PET-OMat-S (machine-learned potential) gives monoclinic BaPb2Br5Cl in Cm (remark: without LO-TO splitting) a top optical phonon of 151 cm⁻¹.